With r2SCAN+U shifted to the HSE06 gap, we obtain for Ca3Ni3(AsO4)4 (P21/c) a refractive index at 589 nm (at 15° from a) of 1.77, a refractive index at 589 nm (along b) of 1.79 and a refractive index at 589 nm (at 11° from c) of 1.80.
Calculations on Na2Cu5Si4O14 (P-1) with r2SCAN shifted to the HSE06 gap yield a refractive index at 589 nm (at 28° from b) of 1.65, a refractive index at 589 nm (at 63° from b) of 1.81 and a refractive index at 589 nm (at 40° from a) of 1.82.
Calculations on Ca6Mg5Al2Si11O36 (P1) with r2SCAN shifted to the HSE06 gap yield a refractive index at 589 nm (at 41° from c) of 1.66, a refractive index at 589 nm (at 47° from a) of 1.68 and a refractive index at 589 nm (at 49° from c) of 1.69.
Calculations on Ba3Bi2Se6 (C2/m) with r2SCAN+rVV10 shifted to the HSE06 gap yield a refractive index at 589 nm (at 19° from c) of 3.15, a refractive index at 589 nm (at 22° from a) of 3.35 and a refractive index at 589 nm (along b) of 3.75.
With r2SCAN+rVV10 shifted to the HSE06 gap, we obtain for iodine monobromide (Cmcm) a refractive index at 589 nm (along a) of 1.89, a refractive index at 589 nm (along b) of 2.89 and a refractive index at 589 nm (along c) of 3.67.
Calculations on AuCrO4 (gold chromium oxide) (P2_1/m) with r2SCAN+U shifted to the HSE06 gap yield a refractive index at 589 nm (along b) of 0.29, a refractive index at 589 nm (at 45° from a) of 2.58 and a refractive index at 589 nm (at 26° from c) of 3.29.
With r2SCAN+rVV10 shifted to the HSE06 gap, we obtain for C10H17NO3S (P-1) a refractive index at 589 nm (at 23° from b) of 1.58, a refractive index at 589 nm (at 31° from a) of 1.76 and a refractive index at 589 nm (at 19° from c) of 1.80.
With r2SCAN+U shifted to the HSE06 gap, we obtain for Na2Co(PO4)F (Pbcn) a refractive index at 589 nm (along a) of 1.59, a refractive index at 589 nm (along b) of 1.59 and a refractive index at 589 nm (along c) of 1.60.
With r2SCAN shifted to the HSE06 gap, we obtain for La2GeO4(CO3) (P-1) a refractive index at 589 nm (at 11° from c) of 1.80, a refractive index at 589 nm (at 19° from b) of 1.87 and a refractive index at 589 nm (at 34° from a) of 1.89.
With r2SCAN+rVV10 shifted to the HSE06 gap, we obtain for Ag2PdBr8 (silver palladium bromide) (C2/m) a refractive index at 589 nm (along b) of 2.61, a refractive index at 589 nm (at 32° from a) of 3.01 and a refractive index at 589 nm (at 56° from c) of 4.91.
With r2SCAN shifted to the HSE06 gap, we obtain for Sr3LaNb3O12 (strontium lanthanum niobium oxide) (R3) a refractive index at 589 nm (across c) of 2.20 and a refractive index at 589 nm (along c) of 2.05.
With r2SCAN shifted to the HSE06 gap, we obtain for Li3Y2TiS6 (lithium yttrium titanium sulfide) (C2/m) a refractive index at 589 nm (nearly perpendicular to the ab plane) of 2.34, a refractive index at 589 nm (along b) of 2.49 and a refractive index at 589 nm (at 9° from a) of 2.56.
Calculations on C24H24N2O2 (P-1) with r2SCAN+rVV10 shifted to the HSE06 gap yield a refractive index at 589 nm (at 42° from b) of 1.60, a refractive index at 589 nm (at 41° from c) of 2.08 and a refractive index at 589 nm (at 50° from c) of 2.53.
With r2SCAN shifted to the HSE06 gap, we obtain for Ba4HfRu3O12 (R-3m) a refractive index at 589 nm (across c) of 2.00 and a refractive index at 589 nm (along c) of 2.09.
Calculations on PtInF6 (platinum indium fluoride) (C2/m) with r2SCAN+rVV10 shifted to the HSE06 gap yield a refractive index at 589 nm (along b) of 1.62, a refractive index at 589 nm (at 43° from a) of 1.74 and a refractive index at 589 nm (at 28° from c) of 1.75.
Calculations on C16H14INO (P2_1) with r2SCAN+rVV10 shifted to the HSE06 gap yield a refractive index at 589 nm (at 46° from a) of 1.69, a refractive index at 589 nm (along b) of 1.82 and a refractive index at 589 nm (at 39° from c) of 2.08.
Calculations on C4H10K2O12P4Zn2 (P-1) with r2SCAN+rVV10 shifted to the HSE06 gap yield a refractive index at 589 nm (at 17° from b) of 1.61, a refractive index at 589 nm (at 38° from a) of 1.61 and a refractive index at 589 nm (at 45° from c) of 1.64.
With r2SCAN shifted to the HSE06 gap, we obtain for CaNbF6 (calcium niobium fluoride) (P-1) a refractive index at 589 nm (at 36° from c) of 1.46, a refractive index at 589 nm (at 56° from a) of 1.48 and a refractive index at 589 nm (at 52° from b) of 1.48.
Calculations on InB5O8(OH)2 (C2) with r2SCAN shifted to the HSE06 gap yield a refractive index at 589 nm (nearly perpendicular to the bc plane) of 1.67, a refractive index at 589 nm (at 6° from c) of 1.69 and a refractive index at 589 nm (along b) of 1.72.
Calculations on Cs3LiMg2Br8 (P-3m1) with r2SCAN+rVV10 shifted to the HSE06 gap yield a refractive index at 589 nm (across c) of 1.72 and a refractive index at 589 nm (along c) of 1.74.
Calculations on C8H8N8S2Zn (P-1) with r2SCAN+rVV10 shifted to the HSE06 gap yield a refractive index at 589 nm (at 44° from c) of 1.71, a refractive index at 589 nm (at 49° from c) of 1.82 and a refractive index at 589 nm (at 41° from a) of 1.90.
Calculations on Cs3LiPa2Se6 (cesium lithium protactinium selenide) (C2/m) with r2SCAN+rVV10 shifted to the HSE06 gap yield a refractive index at 589 nm (perpendicular to the ab plane) of 2.23, a refractive index at 589 nm (along b) of 2.30 and a refractive index at 589 nm (along a) of 2.30.
With r2SCAN shifted to the HSE06 gap, we obtain for Ac2H2TeSe (P-3m1) a refractive index at 589 nm (across c) of 2.74 and a refractive index at 589 nm (along c) of 2.78.
Calculations on Na3Ho2BiO6 (C2/m) with r2SCAN shifted to the HSE06 gap yield a refractive index at 589 nm (perpendicular to the ab plane) of 1.96, a refractive index at 589 nm (along b) of 2.09 and a refractive index at 589 nm (along a) of 2.09.
With r2SCAN shifted to the HSE06 gap, we obtain for K(HF)(H2PO4) (P2_1/c) a refractive index at 589 nm (at 51° from a) of 1.44, a refractive index at 589 nm (along b) of 1.47 and a refractive index at 589 nm (at 25° from c) of 1.51.
Calculations on europium borate (P-1) with r2SCAN shifted to the HSE06 gap yield a refractive index at 589 nm (at 46° from a) of 1.88, a refractive index at 589 nm (at 24° from c) of 2.16 and a refractive index at 589 nm (at 15° from b) of 2.19.
With r2SCAN+rVV10 shifted to the HSE06 gap, we obtain for alpha-(UO2)2(C2O4)(OH)2·2H2O a refractive index at 589 nm (at 24° from b) of 1.66, a refractive index at 589 nm (at 31° from a) of 1.80 and a refractive index at 589 nm (at 36° from c) of 1.82.
With r2SCAN+rVV10 shifted to the HSE06 gap, we obtain for C7H9N3S (P2_1/c) a refractive index at 589 nm (at 33° from a) of 1.69, a refractive index at 589 nm (along b) of 1.88 and a refractive index at 589 nm (at 32° from c) of 2.00.
Calculations on BaErFe4O7 (barium erbium iron oxide) (C2) with r2SCAN+U shifted to the HSE06 gap yield a refractive index at 589 nm (nearly perpendicular to the bc plane) of 2.12, a refractive index at 589 nm (along b) of 2.22 and a refractive index at 589 nm (at 3° from c) of 3.63.
With r2SCAN shifted to the HSE06 gap, we obtain for Ti3Pt4Sb4 (titanium platinum antimonide) (I-42m) a refractive index at 589 nm (across c) of 5.51 and a refractive index at 589 nm (along c) of 5.42.
With r2SCAN+rVV10 shifted to the HSE06 gap, we obtain for Sr3AsP (P2_1/c) a refractive index at 589 nm (along b) of 3.41, a refractive index at 589 nm (at 34° from c) of 3.48 and a refractive index at 589 nm (at 26° from a) of 3.60.
With r2SCAN shifted to the HSE06 gap, we obtain for AgCd2ZnF8 (silver cadmium zinc fluoride) (P-1) a refractive index at 589 nm (at 50° from b) of 1.55, a refractive index at 589 nm (at 33° from c) of 1.70 and a refractive index at 589 nm (at 42° from a) of 1.75.